Simulation summary

formula; symmetry; case; functional; result
ordered InTe₀.₂₅S₀.₇₅; C2/m; Cm order with 50% unlike pairs; PET-MAD-S 1.6 (machine-learned potential); bulk modulus B 27 GPa
ordered Mg₀.₅Zn₀.₅Au; P4/mmm; -; r2SCAN meta-GGA; "shear modulus 27.5 GPa; modulus of elasticity in tension 76.3 GPa; Poisson's ratio 0.38; ρ 12.2 g cm⁻³; bulk modulus of elasticity 110 GPa; universal anisotropy factor AU 5.8"
BiAu₃O₆; C2/m; -; r2SCAN meta-GGA; static dielectric constant κ 20
K2LiInBi2; Ibam; -; r2SCAN+rVV10; calculated band-gap energy 0.4 eV